Simulation summary

compound  symmetry  system  functional  result
SnCu₂S₃  Fdd2, no. 43  119Sn Mössbauer spectrum  r²SCAN  Sn IS vs. CaSnO₃ or SnO₂ 1.80 mm/s; ΔE_Q(Sn) 1.00 mm/s; electric field gradient V_zz at Sn -11.3 ×10²¹ V/m²; Sn quadrupolar asymmetry parameter η_Q 0.64
SnInCsCl₆  P312, no. 149  119Sn Mössbauer spectrum  r²SCAN+rVV10  Sn IS vs. CaSnO₃ or SnO₂ 4.41 mm/s; ΔE_Q(Sn) -0.19 mm/s; electric field gradient V_zz at Sn 2.26 ×10²¹ V/m²; Sn quadrupolar asymmetry parameter η_Q 0.00
Sn₂HgBaBr₈  P1̄, no. 2  119Sn Mössbauer spectrum  r²SCAN+rVV10  Sn IS vs. CaSnO₃ or SnO₂ 3.93 mm/s; ΔE_Q(Sn) 0.53 mm/s; electric field gradient V_zz at Sn -6.32 ×10²¹ V/m²; Sn quadrupolar asymmetry parameter η_Q 0.13
Sc2SnS  R3m  119Sn Mössbauer spectrum  r²SCAN  Sn IS vs. CaSnO₃ or SnO₂ 2.15 mm/s; ΔE_Q(Sn) 2.49 mm/s; electric field gradient V_zz at Sn -30.0 ×10²¹ V/m²; Sn quadrupolar asymmetry parameter η_Q 0.00
CoCuSn4  P4/mmm  119Sn Mössbauer spectrum  r²SCAN  Sn IS vs. CaSnO₃ or SnO₂ 2.04 mm/s; ΔE_Q(Sn) 0.68 mm/s; electric field gradient V_zz at Sn -7.29 ×10²¹ V/m²; Sn quadrupolar asymmetry parameter η_Q 0.91
SnCuDy  P6₃mc, no. 186  119Sn Mössbauer spectrum  r²SCAN  Sn IS vs. CaSnO₃ or SnO₂ 1.66 mm/s; ΔE_Q(Sn) -0.62 mm/s; electric field gradient V_zz at Sn 7.49 ×10²¹ V/m²; Sn quadrupolar asymmetry parameter η_Q 0.00
SnGa₂Mn₂  C2/m, no. 12  119Sn Mössbauer spectrum  r²SCAN  Sn IS vs. CaSnO₃ or SnO₂ 1.84 mm/s; ΔE_Q(Sn) -1.82 mm/s; electric field gradient V_zz at Sn 21.8 ×10²¹ V/m²; Sn quadrupolar asymmetry parameter η_Q 0.19
SnBiSbO₆  P312, no. 149  119Sn Mössbauer spectrum  r²SCAN  Sn IS vs. CaSnO₃ or SnO₂ 0.16 mm/s; ΔE_Q(Sn) -0.49 mm/s; electric field gradient V_zz at Sn 5.95 ×10²¹ V/m²; Sn quadrupolar asymmetry parameter η_Q 0.00
BiSnBa₂P  P2₁/m, no. 11  119Sn Mössbauer spectrum  r²SCAN+rVV10  Sn IS vs. CaSnO₃ or SnO₂ 2.27 mm/s; ΔE_Q(Sn) 1.17 mm/s; electric field gradient V_zz at Sn -13.5 ×10²¹ V/m²; Sn quadrupolar asymmetry parameter η_Q 0.54
SnZn₂Rh₃  P3̄m1, no. 164  119Sn Mössbauer spectrum  r²SCAN  Sn IS vs. CaSnO₃ or SnO₂ 1.28 mm/s; ΔE_Q(Sn) -0.07 mm/s; electric field gradient V_zz at Sn 0.80 ×10²¹ V/m²; Sn quadrupolar asymmetry parameter η_Q 0.00
SnSbF5  Cc  119Sn Mössbauer spectrum  r²SCAN  Sn IS vs. CaSnO₃ or SnO₂ 3.57 mm/s; ΔE_Q(Sn) 1.49 mm/s; electric field gradient V_zz at Sn -17.8 ×10²¹ V/m²; Sn quadrupolar asymmetry parameter η_Q 0.27
BaSnP₂O₈  C2/m, no. 12  119Sn Mössbauer spectrum  r²SCAN  Sn IS vs. CaSnO₃ or SnO₂ -0.21 mm/s; ΔE_Q(Sn) 0.30 mm/s; electric field gradient V_zz at Sn -3.57 ×10²¹ V/m²; Sn quadrupolar asymmetry parameter η_Q 0.08
Pd4Au4Sn  I4/mmm  119Sn Mössbauer spectrum  r²SCAN  Sn IS vs. CaSnO₃ or SnO₂ 1.83 mm/s; ΔE_Q(Sn) -0.75 mm/s; electric field gradient V_zz at Sn 9.02 ×10²¹ V/m²; Sn quadrupolar asymmetry parameter η_Q 0.00
La2Au4Al3Sn  P-4m2  119Sn Mössbauer spectrum  r²SCAN  Sn IS vs. CaSnO₃ or SnO₂ 1.68 mm/s; ΔE_Q(Sn) 0.72 mm/s; electric field gradient V_zz at Sn -8.64 ×10²¹ V/m²; Sn quadrupolar asymmetry parameter η_Q 0.00
Sn₂ZrBr₈  C2/m, no. 12  119Sn Mössbauer spectrum  r²SCAN+rVV10  Sn IS vs. CaSnO₃ or SnO₂ 4.02 mm/s; ΔE_Q(Sn) 1.22 mm/s; electric field gradient V_zz at Sn -13.1 ×10²¹ V/m²; Sn quadrupolar asymmetry parameter η_Q 0.88
SnK₃Rb₃I₈  R3̄m, no. 166  119Sn Mössbauer spectrum  r²SCAN+rVV10  Sn IS vs. CaSnO₃ or SnO₂ 4.07 mm/s; ΔE_Q(Sn) -0.02 mm/s; electric field gradient V_zz at Sn 0.20 ×10²¹ V/m²; Sn quadrupolar asymmetry parameter η_Q 0.00
nordenskiöldine (CaSnB₂O₆)  -  119Sn Mössbauer spectrum  r²SCAN  Sn IS vs. CaSnO₃ or SnO₂ -0.02 mm/s; ΔE_Q(Sn) 0.07 mm/s; electric field gradient V_zz at Sn -0.80 ×10²¹ V/m²; Sn quadrupolar asymmetry parameter η_Q 0.00
Sn₄MnMg  I4/mcm, no. 140  119Sn Mössbauer spectrum  r²SCAN  Sn IS vs. CaSnO₃ or SnO₂ 2.41 mm/s; ΔE_Q(Sn) 0.93 mm/s; electric field gradient V_zz at Sn -10.8 ×10²¹ V/m²; Sn quadrupolar asymmetry parameter η_Q 0.51
SnCu₂Sr  R3̄m, no. 166  119Sn Mössbauer spectrum  r²SCAN  Sn IS vs. CaSnO₃ or SnO₂ 1.51 mm/s; ΔE_Q(Sn) -0.47 mm/s; electric field gradient V_zz at Sn 5.71 ×10²¹ V/m²; Sn quadrupolar asymmetry parameter η_Q 0.00
SnNi₉Ti₂  P4/mmm, no. 123  119Sn Mössbauer spectrum  r²SCAN  Sn IS vs. CaSnO₃ or SnO₂ 1.39 mm/s; ΔE_Q(Sn) -0.15 mm/s; electric field gradient V_zz at Sn 1.85 ×10²¹ V/m²; Sn quadrupolar asymmetry parameter η_Q 0.00
SnGa₁₀Zn₂  Fmmm, no. 69  119Sn Mössbauer spectrum  r²SCAN  Sn IS vs. CaSnO₃ or SnO₂ 3.05 mm/s